Calculated properties

crystal & symmetry & theory & remark & enthalpy of mixing ΔH$_{mix}$ from the P21/m end members NiTi and PdTi [meV atom⁻¹] \\
\hline
NiPdTi2 & Pm & RPA@r2SCAN & doubtful: it includes the strain energy of another functional's geometry & 34.17 \\